Simulation summary

When BePbSSe (#160) is calculated with PET-OMAD-S (machine-learned potential), the formation energy is -0.45 eV/atom.

We ran HSE06 hybrid DFT on HfZrAl (#194) and found that its formation energy is -0.34 eV/atom.

When Zn2HfGeO6 (#33) is calculated with r2SCAN meta-GGA, the formation energy is -2.27 eV/atom.

When PbMg2O4 (#91) is calculated with r2SCAN meta-GGA, the formation energy is -2.10 eV/atom.